KYF₂I₂ (R3m) by SevenNet-l3i5+D3(BJ) (machine-learned potential) → conventional cell volume (hexagonal axes, 18 atoms) 490.7 Å³, volume per atom 27.26 Å³
Hf6CoGa2 (P-62m) by OFR2 → conventional cell volume 167.3 Å³, number of formula units Z 1
Sc₂NiGa (P4/mmm) by PET-OMat-S (machine-learned potential) → conventional cell volume 69.70 Å³, number of formula units Z 1
LiSrPd (P4/nmm) by r2SCAN meta-GGA → conventional cell volume 142.0 Å³, number of atoms in the cell 6
MgLaPdAg (R3m) by DFT (PBEsol) → conventional cell volume (hexagonal axes, Z = 3) 265.7 Å³, volume per atom 22.14 Å³
cubic GeTe (Fm-3m) by r2SCAN+rVV10 → conventional cell volume (8 atoms) 210.2 Å³
MnCoPd₂Ni₈ (P1̄) by DFT (PBEsol) → conventional cell volume (12 atoms) 136.2 Å³, volume per atom 11.35 Å³
Ca6SeTe4S (C2/m) by HSE06 hybrid DFT → conventional cell volume (Z = 2) 716.8 Å³
CuZn₃ (P6₃/mmc) by r2SCAN meta-GGA → conventional cell volume (8 atoms) 105.0 Å³, volume per atom 13.12 Å³
AgAlGeSe4 (I-4) by r2SCAN+rVV10 → conventional cell volume 347.5 Å³, number of formula units Z 2
HfW₂SiC₄ (P3m1) by HSE06 hybrid DFT → conventional cell volume (8 atoms) 103.3 Å³
ordered GeSe₀.₅Te₀.₅ (R3m) by DFT (PBEsol) → conventional cell volume (hexagonal axes) 285.8 Å³, number of atoms in the cell 12
GaAl₃P₂Sb₂ (Cm) by DFT (PBEsol) → conventional cell volume (16 atoms) 388.9 Å³
BaGaSnSb₃ (P2₁/m) by PET-OMAD-S (machine-learned potential) (remark: doubtful: it relaxed to a cell whose proportions differ from the given one's by over 8%) → conventional cell volume (12 atoms) 372.5 Å³
Ge₂CdS₂Te (P3m1) by DFT (PBEsol) → conventional cell volume 130.0 Å³, number of formula units Z 1
Ti₃Se (Cmcm) by HSE06 hybrid DFT → conventional cell volume 256.8 Å³, number of atoms in the cell 16
PtNiSi₄ (R3̄m) by OFR2 → conventional cell volume (hexagonal axes) 262.1 Å³, number of atoms in the cell 18
MgGeO₂ (P4mm) by rev-vdW-DF2 → conventional cell volume (12 atoms) 183.9 Å³
ditantalum silicide (Ta₂Si) (P6₃/mmc) by vdW-DF3-opt2 → conventional cell volume 97.10 Å³, number of atoms in the cell 6
Ta₄Mo₃Cr (P4/mmm) by r2SCAN meta-GGA → conventional cell volume 129.8 Å³, number of atoms in the cell 8
Zr3Co2Ge3 (Cmcm) by DFT (PBE) → conventional cell volume 529.0 Å³, number of atoms in the cell 32, volume per atom 16.53 Å³
Sc₂Mn₄Co₃C₃ (C2/c) by r2SCAN meta-GGA → conventional cell volume 551.5 Å³, number of atoms in the cell 48, volume per atom 11.49 Å³
AuAl (R3̄m) by AM05 → conventional cell volume (hexagonal axes, Z = 3) 98.47 Å³
In₃AlN₃Sb (R3m) by HSE06 hybrid DFT → conventional cell volume (hexagonal axes, Z = 3) 432.6 Å³